Task: estimate the GGA-PBE result for HfSiO₄ (hafnium silicate) in P312.
Answer: volume of the conventional unit cell 276.7 Å³, number of atoms in the cell 12 and volume per atom 23.06 Å³

Q: What does SevenNet-l3i5 (machine-learned potential) give for Ta₇WCN₅ in Amm2?
A: The volume of the conventional unit cell (28 atoms) is 335.6 Å³.

Q: What does r²SCAN give for Zr₄Fe in I4/m?
A: The volume of the conventional unit cell is 205.3 Å³ and the number of atoms in the cell is 10.

Q: What does GGA-PBEsol give for CdZrZnSn in Pmmm?
A: The volume of the conventional unit cell is 77.18 Å³ and the number of formula units Z is 1.